First-principles data

Q: What does r2SCAN shifted to the HSE06 gap give for rhombohedral NpNdO4 in #166 (remark: 4f levels left out)?
A: The calculated offset of the absorption onset above the band gap is 0.28 eV, the direct optical absorption onset E_onset at 10 μm⁻¹ is 2.91 eV, the direct absorption coefficient at 589 nm is 0.00 per μm and the ideal solar cell efficiency for a 0.5 μm thick absorber with direct absorption only is 9.4 %.